Crystal  Space group  Case  Theory  Average distance from Al to its 8 nearest neighbors [Å]
ordered Fe3Al0.5Ga0.5  Pmmn, no. 59  (2,2) superlattice  DFT-PBEsol  2.453